First-principles data

## apatite-type Ca5(PO4)3Br
DFT-HSE06 results
theoretical bandgap energy: 6.25 eV

## monoclinic CsBeI3 [C2/m, No. 12]
r2SCAN+rVV10 shifted to the HSE06 gap results
direct optical absorption onset E_onset at 1 μm⁻¹: 5.35 eV
theoretical blueshift of the absorption onset from the bandgap: 0.23 eV
direct optical absorption onset E_onset at 10 μm⁻¹: 5.51 eV
589 nm absorption coefficient due to k-conserving transitions: 0.00 per μm
photovoltaic efficiency limit of a 0.5 μm film from direct optical transitions: 0.0 %

## PtV3O9 [C2/c]
DFT-r2SCAN results
N(E_F) including spin-orbit coupling: 0.17 per eV per atom
E_coh with spin-orbit coupling: 5.50 eV per atom

## orthorhombic Zr3SiO [Cmcm, No. 63]
DFT-PBEsol results
density of electronic states g(E) within roughly 0.2 eV on either side of the Fermi level: 0.382 states/eV per atom

## (110)-oriented WSi2 contact on (111)-oriented silicon, with gallium substituted for silicon at the interface, at a coverage of 1.95 × 10¹⁴ atoms cm⁻²
DFT-r2SCAN results
remark: a nearly equal site gives another shift; an idealized interface; this method failed its lab check
dopant-induced shift of the electron Schottky barrier: 0.26 eV

## beta1-NiZn
DFT-r2SCAN results
EPC constant λ: 0.13
proportion of the total e-ph coupling strength λ carried by the three lowest-lying branches: 72 %
critical temperature for superconductivity: 0.00 K
superconducting critical temperature T_c (anisotropic calculation): 0.00 K
renormalized Sommerfeld coefficient γ_0(1 + λ_ep): 1.4 mJ/(K² mol of formula units)
total DOS at the Fermi level (both spins): 0.27 per eV per atom

## CuInO3 [R3m], (11-20) surface, 5.1 Å film
r2SCAN+D4 results
surface IP: 5.89 eV

## Rb7Si2O7(NO3) [R3]
DFT-HSE06 results
theoretical smallest direct band-gap energy E_g,dir: 1.58 eV
theoretical E_g^SOC: 1.58 eV

## cubic Ir2AuTe4 [Fd-3m, No. 227], neutral tellurium vacancy, 56-atom supercell
DFT-PBEsol results
density of electronic states g(E) within roughly 0.4 eV on either side of the Fermi level: 0.370 states/eV per atom

## orthorhombic Mn2OF3 [Cmcm, No. 63]
r2SCAN+U results
mean atomic volume: 12.0 Å³/atom

## Ga5B3Sb8 [R3m]
DFT-r2SCAN results
remark: metallic, and in good metals electrons carry most of the heat; the lattice part leaves out scattering by electrons, so may be too high
lowest zone-center optical phonon frequency (negative if imaginary): 28.14 1/cm
isotropic average of the lattice thermal conductivity tensor at 300 K: 22.57 W/(m K)
κ_L (⊥ c, 300 K): 25.26 W/(m K)
κ_ph ∥ c at 300 K: 17.17 W/(m K)
orientation-averaged phonon thermal conductivity at 300 K for isotopically pure material: 23.41 W/(m K)

## orthorhombic Sr2Pb [Pnma, No. 62]
DFT-HSE06 results
theoretical bandgap energy: 0.26 eV

## tetragonal HfCuCd [P4/nmm, No. 129]
r2SCAN+SOC results
formation energy from the elements: 0.15 eV per atom

## I4/mmm TiGa3(101) on Fm-3m Rb2S(111), fit 2
r2SCAN+rVV10 results
remark: this method failed a lab check: work of separation
work per unit area to separate the interface into two free surfaces: 0.576 J/m²

## monoclinic Ag2MgSiSe3S [Pc, No. 7]
DFT-r2SCAN results
B_0: 53 GPa

## orthorhombic ZnAlON [Pmc21, No. 26]
DFT-r2SCAN results
remark: signs depend on the cell's orientation
ionic Pockels tensor component r13^ion: 1.31 pm/V
ionic Pockels tensor component r51^ion: 0.53 pm/V
ionic Pockels tensor component r23^ion: 0.65 pm/V
ionic Pockels tensor component r33^ion: 0.03 pm/V
ionic Pockels tensor component r42^ion: 0.23 pm/V

## monoclinic Cs2KNpO4 [P2/m, No. 10]
DFT-r2SCAN results
distance between the nearest neptunium and oxygen atoms: 1.97 angstrom
distance between the nearest potassium and oxygen atoms: 2.71 angstrom
distance between the nearest cesium and oxygen atoms: 2.95 angstrom

## Mg3WO6 [P21/c], holes
r2SCAN with spin–orbit coupling results
Seebeck coefficient (1e+18 cm⁻³ doping, 300 K): 725 uV/K
Seebeck coefficient (1e+19 cm⁻³ doping, 300 K): 527 uV/K
Seebeck coefficient (1e+20 cm⁻³ doping, 300 K): 332 uV/K
Seebeck coefficient (1e+21 cm⁻³ doping, 300 K): 152 uV/K

## Na2MgTeS4 [Imma]
DFT-r2SCAN results
distance between the nearest magnesium and sulfur atoms: 2.65 angstrom
distance between the nearest tellurium and sulfur atoms: 2.66 angstrom
distance between the nearest sodium and sulfur atoms: 2.83 angstrom

## ZrRhZn4 [F-43m]
DFT-r2SCAN results
optical absorption per unit volume of a small spherical particle in water between 400 and 700 nm: 9.1 μm²/μm³
optical absorption per unit volume of a small spherical particle in water between 700 and 1350 nm: 2.2 μm²/μm³

## orthorhombic WO(P2O7) [Pnma, No. 62], electron carriers
HSE06 with spin–orbit coupling results
Seebeck coefficient (1e+18 cm⁻³ doping, 900 K): -776 uV/K
Seebeck coefficient (1e+19 cm⁻³ doping, 900 K): -578 uV/K
Seebeck coefficient (1e+20 cm⁻³ doping, 900 K): -379 uV/K
Seebeck coefficient (1e+21 cm⁻³ doping, 900 K): -174 uV/K

## orthorhombic MnNiRhPt [Pmmm, No. 47]
DFT-r2SCAN results
mean atomic volume: 13.4 Å³/atom

## monoclinic LuMgHgAuS4 [P2/m, No. 10]
HSEsol results
theoretical bandgap energy: 2.36 eV

## CsKCdCl4 [P21/m]
DFT-HSE06 results
theoretical smallest direct band-gap energy E_g,dir: 5.27 eV
theoretical E_g^SOC: 5.27 eV

## P63mc ZnS(0001)A [4H polytype] on Fm-3m CaF2(111)
r2SCAN+rVV10 results
minimum interfacial distance: 2.04 angstrom
interface dipole: 0.946 eV

## rhombohedral Sc2GaVO6 [R3, No. 146]
r2SCAN+U results
electric field gradient (EFG) V_zz at gallium nuclei: 1.78 ×10²¹ V/m²
Ga-site field-gradient asymmetry parameter: 0.00
Ga quadrupolar coupling constant C_Q (absolute value): 7.37 MHz
highest NQR transition frequency for Ga: 3.68 MHz
electric field gradient (EFG) V_zz at vanadium nuclei: 8.24 ×10²¹ V/m²
V-site field-gradient asymmetry parameter: 0.02

## (01-12) rhombohedral Li2BaMg2Ge2 surface [R-3m, No. 166]
r2SCAN+rVV10 results
specific surface energy: 0.80 J/m²

## tetragonal Be6As2Se3 [I-4m2, No. 119]
r2SCAN+rVV10 results
total magnetic moment per atom: 0.00 Bohr magnetons per atom

## C16H11NO2 [P-1]
r2SCAN+rVV10 results
distance between the nearest carbon and hydrogen atoms: 1.08 angstrom
distance between the nearest carbon and oxygen atoms: 1.22 angstrom
distance between the nearest carbon and nitrogen atoms: 1.31 angstrom
shortest C–C distance: 1.35 angstrom

## triclinic NiAg2Cu2Ir2 [P1, No. 1], P1-ordered, unlike-pair fraction 68%
DFT-r2SCAN results
mean atomic volume: 13.9 Å³/atom

## orthorhombic CoNi [Pnma, No. 62]
r2SCAN+rVV10 results
total magnetic moment per atom: 1.30 Bohr magnetons per atom
expt.: Co0.5Ni0.5 (alloy, fcc, Fm-3m): saturation moment per atom 1.173 μB (298 K)

## Ga5As3Se3 [Pmm2]
r2SCAN+rVV10 results
phonon contribution to the Helmholtz free energy (T = 50 K): 31 meV per atom
phonon contribution to the Helmholtz free energy (T = 100 K): 27 meV per atom
phonon contribution to the Helmholtz free energy (T = 298 K): -23 meV per atom
phonon contribution to the Helmholtz free energy (T = 600 K): -159 meV per atom
phonon contribution to the Helmholtz free energy (T = 1000 K): -399 meV per atom